Formula, Space group, Method, Hull distance [meV atom⁻¹], DOS at EF [per eV per atom], Sommerfeld parameter γ from the bare DOS at EF [mJ/(mol K²)], Density [g/cm³], Formation energy E_f calculated with spin–orbit coupling (SOC) [eV per atom]
monoclinic NaMn2Sb3O6, C2/m, r²SCAN+U, 340, 0.07, 1.9, 5.79, -1.321